Within r2SCAN+DMFT at 600 K, paramagnetic, BiRu2O7 (bismuth ruthenium oxide) [No. 24] is found to have an instantaneous local moment from dynamical mean-field theory of 1.85 μ_B, a DMFT local moment m_loc on long timescales of 0.86 μ_B and a charge gap of the paramagnetic DMFT solution of 0.0 eV.